Computed values

According to r2SCAN, the (010) surface of TeSe (space group P212121) (9.9 Å film) has a DOS within ~0.2 eV of EF of 0.263 states/eV per atom. According to r²SCAN+rVV10, NbRb2I5Br (space group I4mm, No. 107) has a hull distance of 4 meV per atom, a cohesive energy of 3.08 eV per atom, a mass per unit volume of 4.57 g/cm3 and a formation energy E_f calculated with spin–orbit coupling (SOC) of -1.159 eV per atom. At the r2SCAN level, Au3Sb (space group Pm-3m, No. 221) shows a σ_abs/V for a small spherical nanoparticle in water at λ = 400–700 nm of 14 μm²/μm³ and a σ_abs/V for a small spherical nanoparticle in water at λ = 700–1350 nm of 4.2 μm²/μm³. According to HISS, the La_{W} defect in delta-tungsten mononitride (space group P-6m2, No. 187) (1 in 18) (remark: doubtful: the cell isn't fully relaxed) has a DOS within ~0.4 eV of EF of 0.121 states/eV per atom.